* Ta$_6$CN$_2$ (space group #162), interstitial Be atom (Be$_{i}$): DFT (r2SCAN) binding energy of one added Be atom -1.82 eV, volume that one added Be atom takes up 6.6 Å³, change of the cell's net moment with one Be atom added 0.00 μB
* RbAg$_2$MoBr$_8$ (space group #2): r²SCAN+U+rVV10 states at the Fermi level 0.44 per eV per atom
* MgVPd$_{14}$ (space group #123), Cu on the Pd site (Cu$_{Pd}$) (site 1 of 5), 1 out of 28: r²SCAN+D3(BJ) density of states within about 0.4 eV of the Fermi level 1.096 states/eV per atom, spin polarisation near the Fermi level 19.14 %, largest spin moment on one atom 1.744 μB
* HgZnSTe (space group #24), uniaxial [001] strain of +0.75%: DFT (LDA) volume 26 Å³ per atom
* Y5Pd4Au (space group P4/mmm): DFT (r2SCAN) states at the Fermi level per eV per atom of its element (Y 4d) 0.67, states at the Fermi level per eV per atom of its element (Pd 4d) 0.18, states at the Fermi level per eV per atom of its element (Au 5d) 0.094
* Si2ON2 (space group Cmc21), interstitial Ta: r²SCAN with HSE06 band edges (remark: further charges may be stable) transition level above valence band (+4/+3) 0.25 eV, transition level below conduction band (+4/+3) 6.36 eV, transition level above valence band (+3/+2) 2.05 eV, transition level below conduction band (+3/+2) 4.55 eV
* TaOs4Al3 (space group Pmma): DFT (r2SCAN) net moment 0.0 μB per atom
* amorphous Zn57In29Ga14 oxide: r²SCAN with HSE06's shift (remark: a learned potential made the glass) refractive index at 633 nm 2.087
* Sn4Se5 (space group I4/m): DFT (r2SCAN) density of states within about 0.2 eV of the Fermi level 0.459 states/eV per atom, shear modulus (Hill average) 18.79 GPa, Young's modulus (Hill average) 49.40 GPa, elastic constant C11 80.97 GPa, elastic constant C12 26.33 GPa, elastic constant C13 24.36 GPa
* Cd2Au2O7 (space group Imma): DFT (r2SCAN) computed band gap 0.7 eV
* Y$_2$NiPt$_4$Si$_3$ (space group #115): DFT (r2SCAN) states at the Fermi level 0.61 per eV per atom
* Mg$_2$Co$_{12}$P$_7$ (space group #174): DFT (r2SCAN) shear modulus 92.0 GPa, Young's modulus 240 GPa, Poisson ratio 0.30, density 6.85 g/cm³, hydrostatic bulk modulus 202 GPa, universal anisotropy index 0.15
* ScIr on β-Ga2O3(001): r²SCAN with HSE06 band edges (remark: this method failed its lab check) electron barrier -0.15 eV, hole barrier 4.33 eV
* Ag$_7$Zn$_2$Al$_3$ (space group #10): DFT (r2SCAN) interband ε2 (0.5 eV) 122, interband ε2 (0.75 eV) 68, interband ε2 (1 eV) 44, interband ε2 (1.25 eV) 33, interband ε2 (1.5 eV) 27, interband ε2 (2 eV) 16
* ZnTaO3 (space group P-1), (001) surface, ending in O over TaO, from the bulk band edges: DFT (r2SCAN) surface electron affinity 4.2 eV
* HfPdAs (space group #189): DFT (r2SCAN) rms displacement at 298 K (Hf, c) 0.072 Å, rms displacement at 298 K (Hf, perpendicular to c) 0.089 Å, rms displacement at 298 K (Pd, c) 0.100 Å, rms displacement at 298 K (Pd, perpendicular to c) 0.089 Å, rms displacement at 298 K (As, c) 0.078 Å, rms displacement at 298 K (As, perpendicular to c) 0.080 Å
* HfCu$_2$P$_2$ (space group #164), p-type transport: r²SCAN with spin–orbit coupling (remark: The undoped crystal's own electrons and holes change the coefficient by 10 μV/K or more up to 10²¹ per cm³ at 300 K, up to 10²¹ at 600 K and up to 10²¹ at 900 K, and the second set's often at heavier doping and lower temperature too. Those values, of which some even have their sign reversed, hang on the overlap, and on giving electrons and holes the same relaxation time. r2SCAN can close a real gap) Seebeck coefficient at 300 K (doping 1e+18 per cm³) -3 μV/K, Seebeck coefficient at 300 K (doping 1e+19 per cm³) -3 μV/K, Seebeck coefficient at 300 K (doping 1e+20 per cm³) -3 μV/K, Seebeck coefficient at 300 K (doping 1e+21 per cm³) 4 μV/K
* HfTiPd$_4$Zn$_2$ (space group #123): DFT (r2SCAN) nearest neighbours (Pd–Zn) 2.68 Å, nearest neighbours (Ti–Pd) 2.68 Å, nearest neighbours (Hf–Pd) 2.75 Å
* SrCa5S6 (space group C2/m), (010) surface, 12.1 Å film: HISS computed smallest direct gap 3.629 eV
* Ti$_4$TaNb$_2$ (space group #2): DFT (r2SCAN) wavelength (dip in reflectance) 440 nm, reflectance (dip in reflectance) 49 %
* SmIrIn$_2$ (space group #63): DFT (r2SCAN) wavelength (dip in reflectance) 490 nm, reflectance (dip in reflectance) 48 %
* SrI$_2$·6H$_2$O (space group #150): r²SCAN+rVV10 quadrupole coupling size (I) 189 MHz, highest NQR line (I) 56.8 MHz
* CuCo5O8 (space group R-3m): r²SCAN+U electron density of states mass 4.8 m_e, effective density of conduction states at 300 K 2.6e+20 per cm³, distance to the next conduction band of its spin 0.24 eV, hole mass 2.5 m_e, hole density of states mass 4.1 m_e, effective density of valence states at 300 K 2.1e+20 per cm³
* wurtz-stannite Li$_2$CdSiS$_4$, F on the S site (F$_{S}$), Wyckoff position 4b at (0.22, 0.83, 0.88), most favourable chemical potential limit for the defect: r²SCAN with HSE06 band edges formation energy with Fermi level in mid gap 0.93 eV